r²SCAN run on Tb2OSeF2 [P63/m], at 300 K finished: lattice thermal conductivity along the a axis within a single 100 nm grain = 1.4 W/(m·K), κL ∥ b (within one 100 nm grain) = 1.4 W/(m·K), intragrain lattice thermal conductivity along c for a grain size of 100 nm = 4.8 W/(m·K)
r²SCAN run on Zr2RuPtBi2 [I-42d], at 300 K finished: lattice thermal conductivity along the a axis within a single 100 nm grain = 4.5 W/(m·K), κL ∥ b (within one 100 nm grain) = 4.5 W/(m·K), intragrain lattice thermal conductivity along c for a grain size of 100 nm = 4.1 W/(m·K)
r²SCAN+rVV10 run on YAsS3 [Ama2, No. 40], at 600 K finished: lattice thermal conductivity along the a axis within a single 100 nm grain = 0.79 W/(m·K), κL ∥ b (within one 100 nm grain) = 0.71 W/(m·K), intragrain lattice thermal conductivity along c for a grain size of 100 nm = 0.53 W/(m·K)
r²SCAN run on Hf2ZrNi4Bi2Sb2 [I-42m, No. 121], at 300 K finished: lattice thermal conductivity along the a axis within a single 100 nm grain = 3.9 W/(m·K), κL ∥ b (within one 100 nm grain) = 3.9 W/(m·K), intragrain lattice thermal conductivity along c for a grain size of 100 nm = 3.8 W/(m·K)
r²SCAN run on SrMgB2O5 [P21/c, No. 14], at 600 K finished: lattice thermal conductivity along the a axis within a single 100 nm grain = 1.0 W/(m·K), κL ∥ b (within one 100 nm grain) = 1.7 W/(m·K), intragrain lattice thermal conductivity along c for a grain size of 100 nm = 1.6 W/(m·K)
r²SCAN run on CuTaS3 [Pnma, No. 62], at 300 K finished: lattice thermal conductivity along the a axis within a single 100 nm grain = 1.6 W/(m·K), κL ∥ b (within one 100 nm grain) = 8.3 W/(m·K), intragrain lattice thermal conductivity along c for a grain size of 100 nm = 1.6 W/(m·K)
r²SCAN+U run on copper(I) chromite [R-3m, No. 166], at 300 K finished: lattice thermal conductivity along the a axis within a single 100 nm grain = 27 W/(m·K), κL ∥ b (within one 100 nm grain) = 27 W/(m·K), intragrain lattice thermal conductivity along c for a grain size of 100 nm = 34 W/(m·K)
r²SCAN run on Ag2Cr2SbS6 [C2/m, No. 12], at 300 K finished: lattice thermal conductivity along the a axis within a single 100 nm grain = 4.0 W/(m·K), κL ∥ b (within one 100 nm grain) = 3.6 W/(m·K), intragrain lattice thermal conductivity along c for a grain size of 100 nm = 3.4 W/(m·K)